Computed values

Formula & Space group & Functional & Remark & Result \\
\hline
Ru-1212 (RuCu2GdSr2O8) & P4/mbm & DFT-r2SCAN & - & cell volume V 339.1 Å³; number of atoms in the cell 28; volume per atom 12.11 Å³ \\
TaBaO3 & Pm-3m & DFT-r2SCAN & - & unit cell volume 68.72 Å³; number of formula units Z 1 \\
tetragonal Cu2BaS2 & - & PET-OMat-S (machine-learned potential) & - & volume of the unit cell 193.7 Å³; number of atoms in the cell 10 \\
BiO2 & Pmc21 & DFT-r2SCAN & - & unit cell volume (24 atoms) 421.2 Å³ \\
WV4Hf & F-43m & DFT-PBEsol & - & unit cell volume 352.2 Å³; number of formula units Z 4 \\
WTaCB & P-6m2 & PET-OMAD-S (machine-learned potential) & - & volume of the unit cell (4 atoms) 51.97 Å³ \\
Zn2SeS & P-4m2 & Stillinger-Weber (force field) & - & conventional cell volume 85.91 Å³; number of formula units Z 1 \\
Ti3ZrC2 & Pm & DFT-r2SCAN & - & unit cell volume (6 atoms) 85.35 Å³; volume per atom 14.22 Å³ \\
MnCo2N3 & Cc & DFT-r2SCAN & - & cell volume 240.2 Å³; number of atoms in the cell 24 \\
WZ InP & - & SevenNet-l3i5 (machine-learned potential) & - & unit cell volume 105.8 Å³; number of formula units Z 2; volume per atom 26.46 Å³ \\
Au3CuSc4 & Im-3m & DFT-PBEsol & - & cell volume 293.5 Å³; number of atoms in the cell 16 \\
hcp Cd & - & PW91 & - & volume of the conventional unit cell 44.26 Å³; number of atoms in the cell 2 \\
InGeSbTe4 & I-4m2 & DFT (LDA) & - & cell volume V 417.4 Å³; number of formula units Z 2 \\
Ta2MnPd9 & I4/mmm & DFT-PBEsol & not the ground state & volume of the conventional unit cell 709.5 Å³; number of formula units Z 4; volume per atom 14.78 Å³ \\
Fr2MgSe2 & Ibam & DFT-r2SCAN & - & unit cell volume (Z = 4) 783.3 Å³ \\
Ag3CdPt6 & Pm & DFT-r2SCAN & - & unit-cell volume (10 atoms) 160.1 Å³ \\